Simulation summary

We ran rVV10 on SnSe in P63mc and found that its unit cell volume is 242.6 Å³, its number of formula units Z is 4 and its volume per atom is 30.33 Å³. We ran DFT-r2SCAN on Zr2Ni3Al5 in R3m and found that its unit cell volume (hexagonal axes, 90 atoms) is 1320 Å³. We ran DFT-PBEsol on Li₅As₄ in C2/m and found that its unit cell volume (Z = 2) is 311.8 Å³. We ran PET-OMAD-S (machine-learned potential) on Nb₃Mo₂Rh in P4/mmm and found that its unit cell volume (Z = 1) is 96.71 Å³ and its volume per atom is 16.12 Å³. When Hf₆Ni₁₆Si₇ in Fm3̄m is calculated with DFT-PBE, the unit cell volume (116 atoms) is 1480 Å³ and the volume per atom is 12.76 Å³. When Sr2CuFeO6 in P4/mmm is calculated with DFT-r2SCAN, the unit cell volume (Z = 1) is 111.4 Å³. We ran DFT-HSE06 on Rb₄MgZnO₄ in I222 and found that its unit cell volume (20 atoms) is 382.0 Å³. We ran r2SCAN+D3(BJ)-ATM+SOC on Mg₅SSe₄ in R3m and found that its unit cell volume (hexagonal axes, 30 atoms) is 756.5 Å³ and its volume per atom is 25.22 Å³. We ran DFT-r2SCAN on CuSc₃P₂Te₂ in P4̄m2 and found that its unit cell volume is 209.5 Å³ and its number of formula units Z is 1. When CuP₁₀ in P1̄ is calculated with r2SCAN+rVV10, the unit cell volume (Z = 4) is 889.7 Å³. When wurtzite MgSe in P63mc is calculated with WC, the unit cell volume is 104.8 Å³ and the number of atoms in the cell is 4. We ran DFT-PBE on AlTaO4 in P-4m2 and found that its unit cell volume is 60.68 Å³ and its number of atoms in the cell is 6. When ZrCl₄ in P2/c is calculated with DFT (LDA), the unit cell volume is 244.3 Å³, the number of formula units Z is 2 and the volume per atom is 24.43 Å³. When Hf2Ta2Ru in I4/mmm is calculated with DFT-r2SCAN, the unit cell volume is 182.8 Å³ and the number of atoms in the cell is 10. When CdSe in R-3m is calculated with rVV10, the unit cell volume (hexagonal axes, 12 atoms) is 359.3 Å³. We ran r2SCAN+rVV10 on Cs₃Cd₂GeBr₉ in P3̄m1 and found that its unit cell volume is 498.2 Å³, its number of formula units Z is 1 and its volume per atom is 33.21 Å³. We ran DFT-HSE06 on MnP-type WP and found that its unit cell volume (Z = 4) is 114.6 Å³. When Hf₂ZrGe₃Sb₂Te in P4/nmm is calculated with r2SCAN+rVV10, the unit cell volume is 374.9 Å³ and the number of formula units Z is 2. When Pd₄Ag₂Au in Immm is calculated with SevenNet-0 (machine-learned potential), the unit cell volume is 232.0 Å³ and the number of atoms in the cell is 14. When RbFe₂Cl₇ in P2₁ is calculated with DFT-PBE, the unit cell volume (20 atoms) is 739.0 Å³. We ran PET-OMat-S (machine-learned potential) on CeHfN₂ in P4/mmm and found that its unit cell volume is 55.16 Å³ and its number of formula units Z is 1. When ScHf2Zn3 in P4/mmm is calculated with PET-MAD-S 1.6 (machine-learned potential), the unit cell volume (Z = 1) is 107.3 Å³ and the volume per atom is 17.89 Å³. When MnCrO₃ in R3 is calculated with r2SCAN+U, the unit cell volume (hexagonal axes) is 297.6 Å³ and the number of formula units Z is 6. We ran AM05+U on CdZn₂S₃ in R3m and found that its unit cell volume (hexagonal axes, Z = 3) is 375.5 Å³. We ran DFT-r2SCAN on AlGa₄PAs₄ in R3m and found that its unit cell volume (hexagonal axes) is 667.7 Å³ and its number of formula units Z is 3. When TiS in P6̄m2 is calculated with GFN1-xTB (tight binding), the unit cell volume (Z = 1) is 31.32 Å³. We ran DFT-PBEsol on Ti3Se4 in C2/m and found that its unit cell volume is 262.2 Å³ and its number of formula units Z is 2. When CdTiN₂ in R3̄m is calculated with AM05, the unit cell volume (hexagonal axes) is 134.4 Å³ and the number of atoms in the cell is 12. We ran rVV10 on Nb₃V₂W₃ in Cmmm and found that its unit cell volume is 264.8 Å³ and its number of atoms in the cell is 16. When LaZnGe in Cmcm is calculated with DFT-r2SCAN, the unit cell volume (Z = 4) is 277.6 Å³ and the volume per atom is 23.14 Å³. We ran DFT-r2SCAN on Rb2LiRh3F12 in R-3m and found that its unit cell volume (hexagonal axes, Z = 3) is 808.4 Å³ and its volume per atom is 14.97 Å³. When YSc₃C₂S₂ in P3m1 is calculated with DFT-r2SCAN, the unit cell volume (Z = 1) is 130.4 Å³.